DFT results

Formula, Symmetry, Case, Method, Atomic volume [Å³ per atom]
Nb2MoCo, P4/mmm, -, r2SCAN, 15.7
AsSBr, P-1, under 2 GPa, vdW-DF3-opt2, 23.5
Mo2RuIr5Al4, I4/mmm, -, PET-MAD-S 1.6 (machine-learned potential), 13.9
Nb2.25V0.75B4, Immm, random alloy, r2SCAN, 10.0